crystal & space group & case & theory & result \\
\hline
tetragonal CuPtZr4 & I422 & -2% biaxial strain parallel to (100) & hybrid DFT (HSE06) & density of states within about 0.2 eV of the Fermi level 0.719 states/eV per atom \\
VHfTaC3 & I4mm & (100) surface, 4.7 Å film & HISS+SOC & density of states within about 0.2 eV of the Fermi level 0.218 states/eV per atom \\
orthorhombic Al3CuAg2 & Cmmm & - & HSE12s & density of states within about 0.2 eV of the Fermi level 0.290 states/eV per atom \\
hexagonal CuNb & P6_3/mmc & - & HISS & density of states within about 0.2 eV of the Fermi level 0.284 states/eV per atom; mean Fermi velocity 4.567 10⁵ m/s; shear modulus (Hill average) 44.51 GPa; Young's modulus (Hill average) 122.6 GPa; elastic constant C11 208.5 GPa; elastic constant C12 159.1 GPa \\